DFT results

1. cubic Mg₃NiO₄ (space group Pm3̄m, #221), Mg 2p3/2 core level: HSE06 binding energy from the valence band top 47.10 eV
2. tetragonal perovskite SrSnO₃, Sn 3d core level, reference: white tin, in space group 141: r2SCAN binding energy from the valence band top 484.23 eV, binding energy shift -0.67 eV, initial state part of the shift -2.46 eV, screening part of the shift 1.79 eV
3. cubic ordered In₀.₈₇₅Ga₀.₁₂₅P (space group F4̄3m, #216), P 2p core level, reference: CoP, in space group 62: r2SCAN binding energy from the valence band top 127.67 eV, binding energy shift -1.83 eV, initial state part of the shift -2.16 eV, screening part of the shift 0.33 eV
4. orthorhombic PbICl (space group Pnma, #62), Cl 2p3/2 core level: HSE06 binding energy from the valence band top 196.11 eV